Simulation summary

| Crystal | Symmetry | System | Theory | Remark | Result |
|---|---|---|---|---|---|
| Sr2PdO3(101)/barium zincate (10-10) | - | - | r2SCAN+rVV10 | - | work of separation (WoS) 1.61 J/m²; minimum atom–atom distance between film and substrate 1.89 Å; interface dipole (ID) -2.26 eV |
| Ga3InAs3Sb | R3m, #160 | Si substituting for Ga (site 1 of 3), site fraction 1/12 | BEEF-vdW | - | density of states within about 0.4 eV of the Fermi energy 0.155 states/eV per atom |
| monoclinic Ga2Se3 | - | - | r2SCAN + SOC | - | intrinsic thermopower at 900 K -645 uV/K |
| Ba2Pt6AlP | R-3m | - | r2SCAN | - | interband contribution to ε2 at 0.5 eV 64; interband contribution to ε2 at 0.75 eV 44; interband contribution to ε2 at 1 eV 23; interband contribution to ε2 at 1.25 eV 18; interband contribution to ε2 at 1.5 eV 14; interband contribution to ε2 at 2 eV 16 |
| ZrNb2SeTe5 | P3m1, #156 | under biaxial strain of +2.4% in the (0001) plane, other dimensions fixed | r2SCAN+D3(BJ) | doubtful | E_strain 10.68 meV atom⁻¹ |
| sodium yttrium thallium chloride NaYTl2Cl6 | R-3, #148 | (11-20) face, film thickness 15.0 Å | HSE06 | - | surface electron affinity 2.84 eV |
| YNa2SbTe4 | P2/m, #10 | - | r2SCAN | - | atomic volume 31.9 Å³ per atom |
| C14H9ClN2O2 | P2_1, #4 | - | r2SCAN+rVV10 | - | energy above the convex hull 320 meV atom⁻¹; E_coh 5.29 eV/atom; volumetric mass density 1.58 g cm⁻³ |
| Zr15O29(TeO3) | P1 | - | PBE0 | - | atomic volume 11.8 Å³ per atom |
| intermetallic LaMg5Ni | Cmcm, #63 | - | r2SCAN | - | elastic shear modulus 26.9 GPa; E-modulus 67.7 GPa; Poisson's ratio 0.26; volumetric mass density 3.39 g cm⁻³; K 46.5 GPa; AU 0.99 |
| potassium silver arsenide K3Ag3As2 | R-3m, #166 | Ge substituting for As | r2SCAN+rVV10 with HSE06 band edges | - | zero-phonon line for electron capture in charge state 0 0.86 eV; relaxation energy E_rel (electron capture, initial charge 0) 0.20 eV; avg. phonon energy (e⁻ capture at q = 0) 15 meV; Huang–Rhys factor S (lower bound, electron capture, q = 0) 12.8; classical electron capture barrier for charge state 0 0.56 eV; photoluminescence peak energy for radiative recombination of a conduction-band electron with the defect in charge state 0 0.66 eV |
| Eu2ScNbO7 | Imma | - | r2SCAN | - | NV (300 K) 3.3e+19 per cm³; ΔE to next VB (same spin) 0.06 eV; splitting between the highest spin-up and highest spin-down valence states 0.43 eV |
| intermetallic Ti2PdPt3 | Cmmm, #65 | - | r2SCAN | - | elastic shear modulus 94.4 GPa; E-modulus 248 GPa; Poisson's ratio 0.32; volumetric mass density 14.4 g cm⁻³; K 224 GPa; AU 0.32 |
| intermetallic CaSc5Ag6 | Immm, #71 | - | r2SCAN | - | atomic volume 20.6 Å³ per atom |
| palladium telluride Pd5Te2 | C2/m, #12 | (100) face, film thickness 12.4 Å | HSE06 | doubtful: the cells may differ in a second way, such as a distortion that only some of them made, so their differences needn't come from the stated change | workfunction 4.97 eV |
| Pb(001) on Ti-ended CaTiO3(010) (orthorhombic perovskite structure) | - | - | r2SCAN+rVV10 | this method failed a lab check: a work of adhesion's change between two substrates | interfacial cleavage energy 0.480 J/m²; adhesion work (no more than twice the surface energy of the metal) 0.484 J/m²; Young contact angle θY 87.9 deg |
| cobalt germanide Co2Ge3 | C2/c, #15 | - | r2SCAN | - | atomic volume 14.6 Å³ per atom |
| CdZnTe2(100) [zincblende (110)]/cubic cadmium selenide (110) | - | - | r2SCAN+rVV10 | - | interfacial separation energy per unit area 0.90 J/m²; d_min across the interface 2.62 Å; interfacial dipole step Δ_dip -0.16 eV |
| Ca2Au2AsSb | P3m1 | - | PBEsol | - | atomic volume 22.7 Å³ per atom |
| SrEuAuBi | F-43m | - | r2SCAN+rVV10 | - | total magnetic moment per atom 1.75 μB per atom |
| gold(111)/lead iodide (0001) | - | - | r2SCAN+rVV10 | - | minimum atom–atom distance between film and substrate 3.13 Å; interface dipole (ID) 0.849 eV |
| KIO2F2 | Pca21 | (100) surface, 4.1 Å film | r2SCAN | - | surface electron affinity 2.60 eV |
| cadmium tin selenide Cd3SnSe4 | I-42m, #121 | [100] axis strained uniaxially by +1% | MACE-MPA-0 (machine-learned potential) | - | softest optical mode frequency at q = 0 (negative if unstable) 27.63 1/cm |
| SnGaScSrBaO3 | P4/nmm, #129 | (001) face | PBEsol | - | workfunction 1.23 eV |